| formula | symmetry | theory | heat of formation [eV/atom] |
|---|---|---|---|
| LuCuO2 | R-3m, no. 166 | optB86b-vdW | -2.48 |
| CdAlSbS | R3m, no. 160 | r²SCAN+rVV10 | -0.56 |
| Y8Cu7MgO20 | P1, no. 1 | r²SCAN+U | -2.65 |
| ScHf5Zr6 | Cmmm | r²SCAN | 0.08 |